Simulation summary

crystal & space group & case & theory & remark & result \\
\hline
La14Ti12O45 & P-3 & (01-11) surface & r2SCAN & - & E_surf 1.22 J/m^2 \\
trigonal ordered Sn2ZnS1.5Se1.5 & #156 & with the lattice vectors of Hg4Zn2S3Se3 & PBEsol & - & lowest zone-center optical phonon frequency (negative if imaginary) -57.60 cm-1 \\
hexagonal PrPdZn & #189 & - & r2SCAN & - & ω_max 162 cm-1; DOS-weighted average phonon frequency ωav 102 cm-1; Debye temperature from the mean phonon frequency 196 K; largest phonon DOS gap 12 cm-1; ZPE 19.0 meV/atom; specific heat at constant volume at 298 K 0.234 J g⁻¹ K⁻¹ \\
monoclinic PbEuI4 & #10 & - & r2SCAN+rVV10 & - & nearest-neighbour Eu–I distance 3.24 Å; nearest-neighbour Pb–I distance 3.24 Å \\
monoclinic Pb4SnSSe4 (010) & #12 & 4.3 Å slab & optB88-vdW & - & conduction band minimum below the vacuum level 3.32 eV \\
monoclinic K3La2ScS6 & #12 & - & r2SCAN+rVV10 & - & nearest-neighbour Sc–S distance 2.66 Å; nearest-neighbour La–S distance 2.88 Å; nearest-neighbour K–S distance 3.14 Å \\
tetragonal BaMn2Bi2 & #139 & P = 2 GPa & r2SCAN & without LO-TO splitting & top zone-centre optical mode 193 cm-1 \\
orthorhombic Rb2SnO2 & #19 & hole-type charge carriers & r2SCAN + SOC & - & Seebeck coefficient at room temperature and a carrier concentration of 1e+18 cm⁻³ 568 μV/K; Seebeck coefficient at room temperature and a carrier concentration of 1e+19 cm⁻³ 370 μV/K; Seebeck coefficient at room temperature and a carrier concentration of 1e+20 cm⁻³ 184 μV/K; Seebeck coefficient at room temperature and a carrier concentration of 1e+21 cm⁻³ 55 μV/K \\
tetragonal Cr2RuIr5 & #139 & - & PET-OMat-S (machine-learned potential) & doubtful: the cell and its end members may not have kept one structure & excess enthalpy over a mechanical mixture of Pm-3m CrIr3 and Pm-3m CrRu3 -15.07 meV/atom \\
hexagonal SmCuIn & #189 & - & r2SCAN & - & (ρλ)_max (worst transport axis) 35.2 ×10⁻¹⁶ Ω m² \\
tetragonal Fe5Rh4Ir & #123 & - & r2SCAN & - & bare intraband plasma frequency ħω_p 5.38 eV; smallest principal value of unscreened ħω_p 5.06 eV; energy of the lowest-lying plasmon 19.20 eV; solar absorptance αs (opaque) 42 %; daylight transmission at 10 nm thickness 17 %; energy width ΔE of the hyperbolic window 0.00 eV \\
monoclinic Ca2MgTl4Al2 & #12 & - & r2SCAN+rVV10 & - & ΔEf -0.19 eV/atom \\
Sc3Cu3Ga8 & Immm & - & r2SCAN & - & cell volume per atom 16.0 Å³ per atom \\
trigonal CsRbMgCrH6 & #156 & spins antiparallel between neighbouring (10-10) planes & r2SCAN+rVV10 & - & largest local spin magnetic moment μ_spin 1.579 μ_B; ΔE vs. ferromagnetic start 0.13 meV per Cr atom \\
SrMgPdSn2 & P4/nmm & (001) surface, ending in Pd over 2 Sn and, on the other side, ending in Sr over Sn & r2SCAN & - & mean specific surface energy 0.93 J/m^2; mean surface stress (fxx + fyy)/2 (tension positive) 0.5 N/m \\
rhombohedral Sc2ZrRh4Zn & #166 & - & r2SCAN & - & Zn 3d PDOS per atom integrated over occupied states 10; barycentre of the filled part of the Zn 3d band referenced to the Fermi energy -7.23 eV \\
monoclinic HoTaO4 & #15 & holmium self-interstitial (Ho_i) & r2SCAN with HSE06 band edges & 4f levels left out & trap level Et − Ev (3−/2−) 5.31 eV; trap depth Ec − Et (3−/2−) 0.41 eV \\
LaZn(110) (Pm-3m)/lanthanum aluminate (11-20) (R-3c) stack & - & - & r2SCAN+rVV10 & this method failed a lab check: work of separation & work of separation 2.07 J/m^2 \\
orthorhombic Cu2CdIn2Se5 & #20 & - & HSE06 & - & cell volume per atom 25.7 Å³ per atom \\
amorphous silicon scandium oxide (Si0.88Sc0.12O1.94) & - & - & a learned potential & - & volumetric mass density 2.301 g cm⁻³; total atom concentration 66.647 atoms/nm³; average coordination number of the cations 4.125 \\
SrGa2As2 & P2/m & holes & HSE06 + SOC & - & maximum power factor divided by relaxation time at room temperature 4.1 ×10¹⁰ W/(m K² s); maximum power factor divided by relaxation time at 600 K 9.0 ×10¹⁰ W/(m K² s); maximum power factor divided by relaxation time at 900 K 13 ×10¹⁰ W/(m K² s) \\
Dion–Jacobson RbNdTa2O7 & #123 & - & r2SCAN & - & in-plane (ab) electron effective mass 0.34 m_e \\
tetragonal Al2CS & #115 & - & r2SCAN & - & single-axis rms displacement u_rms (Al, 298 K) 0.071 Å; single-axis rms displacement u_rms (C, 298 K) 0.071 Å; single-axis rms displacement u_rms (S, 298 K) 0.070 Å \\
hexagonal YNi2Ir3 & #191 & - & r2SCAN & - & DOS(EF) 0.77 per eV per atom \\